## Sr3SiO [Pnma], La on Sr's site
derived from HSE06, and from a hydrogen-like model (on r2SCAN+rVV10's band mass), and from the study of a defect (r2SCAN+rVV10, against HSE06's band edges) results
E_form of ionized La at the CBM: 0.36 eV